## LaPd4Ag2 [No. 139]
r2SCAN meta-GGA results
volume-normalised absorption cross-section of a small spherical particle in water over 400–700 nm: 16 μm²/μm³
volume-normalised absorption cross-section of a small spherical particle in water over 700–1350 nm: 6.1 μm²/μm³

## CaPdPb [No. 62]
r2SCAN meta-GGA results
volume-normalised absorption cross-section of a small spherical particle in water over 400–700 nm: 23 μm²/μm³
volume-normalised absorption cross-section of a small spherical particle in water over 700–1350 nm: 6.6 μm²/μm³

## ThTc2Si2 [No. 139]
r2SCAN meta-GGA results
volume-normalised absorption cross-section of a small spherical particle in water over 400–700 nm: 14 μm²/μm³
volume-normalised absorption cross-section of a small spherical particle in water over 700–1350 nm: 7.7 μm²/μm³

## FeRh5Ga2 [I4/mmm]
r2SCAN meta-GGA results
volume-normalised absorption cross-section of a small spherical particle in water over 400–700 nm: 11 μm²/μm³
volume-normalised absorption cross-section of a small spherical particle in water over 700–1350 nm: 3.0 μm²/μm³

## FeGa [No. 166]
r2SCAN meta-GGA results
volume-normalised absorption cross-section of a small spherical particle in water over 400–700 nm: 15 μm²/μm³
volume-normalised absorption cross-section of a small spherical particle in water over 700–1350 nm: 3.6 μm²/μm³

## Pd2Pt5Sb [No. 55]
r2SCAN meta-GGA results
volume-normalised absorption cross-section of a small spherical particle in water over 400–700 nm: 15 μm²/μm³
volume-normalised absorption cross-section of a small spherical particle in water over 700–1350 nm: 3.5 μm²/μm³

## Zr5Fe4Rh [No. 123]
r2SCAN meta-GGA results
volume-normalised absorption cross-section of a small spherical particle in water over 400–700 nm: 13 μm²/μm³
volume-normalised absorption cross-section of a small spherical particle in water over 700–1350 nm: 5.8 μm²/μm³

## La2CeYN4 [P2/m]
r2SCAN meta-GGA results
volume-normalised absorption cross-section of a small spherical particle in water over 400–700 nm: 10 μm²/μm³
volume-normalised absorption cross-section of a small spherical particle in water over 700–1350 nm: 15 μm²/μm³

## CsCl-type CoSi [Pm-3m]
r2SCAN meta-GGA results
volume-normalised absorption cross-section of a small spherical particle in water over 400–700 nm: 13 μm²/μm³
volume-normalised absorption cross-section of a small spherical particle in water over 700–1350 nm: 5.7 μm²/μm³

## Mg2ZnSn2 [Ibam]
r2SCAN meta-GGA results
volume-normalised absorption cross-section of a small spherical particle in water over 400–700 nm: 8.8 μm²/μm³
volume-normalised absorption cross-section of a small spherical particle in water over 700–1350 nm: 4.8 μm²/μm³

## Ta4Cr3Fe [No. 47]
r2SCAN meta-GGA results
volume-normalised absorption cross-section of a small spherical particle in water over 400–700 nm: 8.5 μm²/μm³
volume-normalised absorption cross-section of a small spherical particle in water over 700–1350 nm: 5.0 μm²/μm³

## PdCu3Zn4 [No. 123]
r2SCAN meta-GGA results
volume-normalised absorption cross-section of a small spherical particle in water over 400–700 nm: 34 μm²/μm³
volume-normalised absorption cross-section of a small spherical particle in water over 700–1350 nm: 0.69 μm²/μm³

## Y2NiRh4B4 [Fmmm]
r2SCAN meta-GGA results
volume-normalised absorption cross-section of a small spherical particle in water over 400–700 nm: 18 μm²/μm³
volume-normalised absorption cross-section of a small spherical particle in water over 700–1350 nm: 4.9 μm²/μm³

## Sr2YAu2 [No. 127]
r2SCAN meta-GGA results
volume-normalised absorption cross-section of a small spherical particle in water over 400–700 nm: 39 μm²/μm³
volume-normalised absorption cross-section of a small spherical particle in water over 700–1350 nm: 5.1 μm²/μm³

## Pd5PbP [No. 123]
r2SCAN meta-GGA results
volume-normalised absorption cross-section of a small spherical particle in water over 400–700 nm: 16 μm²/μm³
volume-normalised absorption cross-section of a small spherical particle in water over 700–1350 nm: 4.2 μm²/μm³

## Sc2Ga3Al3 [No. 47]
r2SCAN meta-GGA results
volume-normalised absorption cross-section of a small spherical particle in water over 400–700 nm: 8.8 μm²/μm³
volume-normalised absorption cross-section of a small spherical particle in water over 700–1350 nm: 4.9 μm²/μm³